DFT results

Calculations on Ga₂O₆U [P3̄1m, No. 162] (temperature: 300) with Boltzmann equation in PBEsol yield a mean lattice thermal conductivity in PBEsol at 300 K of 12.5 W/(m K).
With r²SCAN, we obtain for YB2C2 [P4/mbm] a logarithmic mean energy of the phonons that couple in r2SCAN of 39.1 meV, a London penetration depth without defects in r2SCAN of 46 nm, a coherence length without defects in r2SCAN of 262 nm, a spread of the superconducting gap over the Fermi surface in r2SCAN of 31 % and a product of λ and the phonons' mean square energy in r2SCAN of 1471 meV².
Calculations on BiCl₆Cs₂Li [Fm3̄m, No. 225] with r²SCAN, of the electrons alone yield a birefringence of 0.000 and a refractive index of 1.790.
Calculations on a 2D form of O₃PV (bilayer, one layer rotated by 180°, O directly above O) with r²SCAN+rVV10 (remark: doubtful: it includes the strain energy of another functional's geometry) yield a binding energy of the two layers of 1.660 J/m².
With r²SCAN, we obtain for D022 titanium trialuminide [I4/mmm, No. 139] a density of states within about 0.2 eV of the Fermi level of 0.403 states/eV per atom, a mean Fermi velocity of 5.009 10⁵ m/s, a Drude plasma energy (mean over directions) of 4.431 eV, a Drude plasma energy (in the basal plane) of 4.567 eV, a Drude plasma energy (along c) of 4.147 eV and a resistivity times mean free path, ρλ (mean over directions) of 14.27 10⁻¹⁶ Ω m².
With HSE03, we obtain for AlGeHPb [P3m1, No. 156] a theoretical band gap of 0.0 eV.
Calculations on osmium dioxide [P4₂/mnm, No. 136] with r²SCAN, from the optical spectrum yield a plasma energy of the free electrons of 3.44 eV.
With HSE06, we obtain for AuRb₃Sn₄ [Pmmn, No. 59] a theoretical band gap of 0.9 eV.
With HSEsol, we obtain for AsNaSr [P6₃/mmc, No. 194] a net moment of 0.0 μB/atom.
With r²SCAN, we obtain for AlNTi₂ [P6₃/mmc, No. 194] a density of states within about 0.2 eV of the Fermi level of 0.451 states/eV per atom.
With r²SCAN, we obtain for Tl2Mo6Te3S3 [P-6] a density of 7.08 g/cm³, an energy above competing phases of 11 meV/atom and a cohesive energy of 4.34 eV/atom.
Calculations on a 2D form of ordered In₀.₅Ga₀.₅Se [P3̄m1, No. 164] (3L) with PBE+D3(BJ) yield a cleavage energy of 0.3 J/m2.